{"compound": "orthorhombic BaGeO3(001) covered by hexagonal Si3N4(11-20)", "method": "r²SCAN+rVV10", "work of interfacial separation [J m-2]": 2.00, "shortest distance across the interface [Å]": 1.67, "interfacial dipole energy [eV]": 2.51}
{"compound": "cubic CdO(100) covered by cubic NdSb(100), coincidence cell 2", "method": "r²SCAN+rVV10", "remark": "this method failed a lab check: work of separation", "work of interfacial separation [J m-2]": 1.10}
{"compound": "rhombohedral TiNb3O6(11-20) covered by monoclinic GdNbO4(110)", "method": "r²SCAN+rVV10", "work of interfacial separation [J m-2]": 0.94, "shortest distance across the interface [Å]": 2.13, "interfacial dipole energy [eV]": -0.59}
{"compound": "hexagonal V2AlC(0001) covered by rhombohedral B13C2(0001)", "method": "r²SCAN+rVV10", "work of interfacial separation [J m-2]": 5.54, "shortest distance across the interface [Å]": 2.16, "contact potential difference Φ(B13C2) − Φ(V2AlC) [eV]": 0.0898}
{"compound": "tetragonal YSi2(101) covered by cubic Au(111), coincidence cell 3", "method": "r²SCAN+rVV10", "work of interfacial separation [J m-2]": 2.52, "shortest distance across the interface [Å]": 2.37, "contact potential difference Φ(Au) − Φ(YSi2) [eV]": 1.61}
{"compound": "Pnma CaZrO3(010) on P-3m1 SrMg2Sb2(0001)", "method": "r²SCAN+rVV10", "work of interfacial separation [J m-2]": 1.34, "shortest distance across the interface [Å]": 2.01, "interfacial dipole energy [eV]": -1.02}
{"compound": "trigonal CaMg2Sb2(10-11) covered by orthorhombic Ag2BaSnSe4(010)", "method": "r²SCAN+rVV10", "work of interfacial separation [J m-2]": 0.371, "shortest distance across the interface [Å]": 2.61, "interfacial dipole energy [eV]": 0.240}
{"compound": "hexagonal AlN(0001)A covered by orthorhombic IrSi(010)", "method": "r²SCAN+rVV10", "remark": "this method failed a lab check: work of separation", "work of interfacial separation [J m-2]": 3.14}
{"compound": "tetragonal PbTiO3(100) covered by cubic RuS2(100)", "method": "r²SCAN+rVV10", "work of interfacial separation [J m-2]": 0.99, "shortest distance across the interface [Å]": 2.55, "interfacial dipole energy [eV]": -0.49}
{"compound": "Pnnm PtO2(010) on P42/mnm SnO2(110), fit 2", "method": "r²SCAN+rVV10", "work of interfacial separation [J m-2]": 2.03, "shortest distance across the interface [Å]": 1.99, "interfacial dipole energy [eV]": 0.282}
{"compound": "rhombohedral As(0001) covered by trigonal TiTe2(0001)", "method": "r²SCAN+rVV10", "work of interfacial separation [J m-2]": 0.46, "shortest distance across the interface [Å]": 3.55, "contact potential difference Φ(TiTe2) − Φ(As) [eV]": 0.58}
{"compound": "orthorhombic SrIn2O4(100) covered by cubic VN(100)", "method": "r²SCAN+rVV10", "remark": "this method failed a lab check: work of separation", "work of interfacial separation [J m-2]": 1.61}